At the LDA level, CsCuC2 [#123] shows a lowest Γ-point phonon frequency excluding acoustic modes (imaginary reported as negative) of 18.88 1/cm.

According to r²SCAN, IrP3O9 [P-1] has a volume per atom of 14 Å^3/atom.